Cs2NaNpF6 (Fm-3m) was studied in DFT (r2SCAN), where its local magnetic moment on Np equals 3.41 μB. Bi-site Sn in monoclinic Bi<sub>10</sub>Mo<sub>3</sub>O<sub>24</sub> (C2, No. 5) (Wyckoff 4c, x = 0.24, y = 0.48, z = 0.81, in the chemical potential limit that most favors the defect) was studied in r2SCAN with HSE06 band edges, where its E<sub>form</sub> at the VBM (q = 0) equals 1.87 eV and its E<sub>form</sub> at the VBM (q = -1) equals 3.52 eV. Within r2SCAN+rVV10, trigonal NbVO<sub>4</sub>F<sub>2</sub> (P3, No. 143) is found to have a calculated energy gap of 1.79 eV. Within DFT (r2SCAN), tetragonal Ti<sub>5</sub>NbMn<sub>4</sub> (P4/mmm, No. 123) is found to have a G of 48 GPa. Within r2SCAN+rVV10, alpha-Hg3S2Cl2 (I213) is found to have a m<sub>e</sub>* (DOS) of 0.36 m₀, an effective DOS N<sub>c</sub> (T = 300 K) of 5.4e+18 cm^-3, a ΔE to next CB of 0.78 eV, an effective mass of a hole (m*<sub>h</sub>) of 2.4 m₀, a m<sub>dh</sub>* of 9.1 m₀ and a VB effective density of states at 300 K of 6.9e+20 cm^-3. Within DFT (LDA), Ga-site Co in rock-salt GaN (Fm-3m, No. 225) (25% Co substitution) (remark: doubtful: the moment doesn't fit the electron count, so bands are partly filled on this k-mesh) is found to have a calculated occupied-unoccupied gap of 0.000 eV. cubic Mg<sub>3</sub>Ni<sub>3</sub>P<sub>4</sub> (P-43m, No. 215) was studied in DFT (PBEsol), where its V/N equals 15.9 A^3/atom. Within DFT (r2SCAN), Ca2TiIrO6 (P21/c) is found to have a total magnetic moment per atom of 0.10 μB per atom. orthorhombic LaMg<sub>2</sub>VN<sub>4</sub> (Pmn2<sub>1</sub>, No. 31) was studied in r2SCAN shifted to the HSE06 gap, where its long-wavelength refractive index equals 2.43, its high-frequency dielectric constant ε<sub>∞</sub> equals 5.91, its refractive index at 589 nm equals 2.56, its birefringence Δn at long wavelengths equals 0.086, its Δn at 589 nm equals 0.105 and its ν<sub>d</sub> equals 14. Within DFT (r2SCAN), tetragonal HfTiNi<sub>2</sub>Ge<sub>4</sub> (P4mm, No. 99) is found to have a C<sub>33</sub> of 192.7 GPa, a C<sub>44</sub> of 92.09 GPa, a polycrystalline Poisson's ratio ν (Hill average) of 0.266, a longitudinal wave velocity of the polycrystalline aggregate of 5.157 km s⁻¹, a speed of sound (shear waves, polycrystal) of 2.911 km s⁻¹ and a θ<sub>D</sub> from the mean sound velocity of 389.7 K. Li on Be's site in Cd2BeO3 (Cmc21) was studied in r2SCAN with HSE06 band edges, where its (0/-1) defect level above the top of the valence band equals 0.70 eV and its (0/-1) defect level below the bottom of the conduction band equals 1.44 eV. monoclinic AsSI (C2/m, No. 12) was studied in rVV10 (remark: doubtful), where its direction-averaged hole mass m<sub>h</sub> (harmonic mean) equals 0.493 m₀.